Calculated properties

cubic ScAgCuAl (#216); HSE06; volume of the conventional unit cell (16 atoms) 263.7 Å³; volume per atom 16.48 Å³
trigonal Hg3Cd5S7Se (#156); r2SCAN; volume of the conventional unit cell 418.3 Å³; number of formula units Z 1
BiNbO4 (Cmmm); PBE; volume of the conventional unit cell (12 atoms) 173.4 Å³
monoclinic SnSi2O6 (#5); rigid-ion Morse (force field); volume of the conventional unit cell (18 atoms) 266.7 Å³